Computed values

formula & symmetry & system & theory & result \\
\hline
trigonal MgErKCl₆ & No. 163 & - & r2SCAN+rVV10 & average volume per atom 28.1 Å3/atom \\
hexagonal Ni₇B₃ & No. 186 & (101̄1) face, no spin & r2SCAN meta-GGA & surface energy 2.50 J/m² \\